Calculated properties

DFT (r2SCAN) predicts that monoclinic Ca8CuGa2 (space group #12) has an absolute value of eQV_zz/h at the gallium nucleus of 20.5 MHz and a highest Ga NQR frequency of 10.7 MHz.

r2SCAN+rVV10 gives Sr3SbN (space group P63/mmc) an absolute value of eQV_zz/h at the antimony nucleus of 94.2 MHz, a highest Sb NQR frequency of 28.3 MHz, an electric field gradient (EFG) Vzz at nitrogen nuclei of -1.95 ×10²¹ V/m², an electric field gradient asymmetry η at the nitrogen nucleus of 0.00, an absolute value of eQV_zz/h at the nitrogen nucleus of 0.964 MHz and a highest N NQR frequency of 0.723 MHz.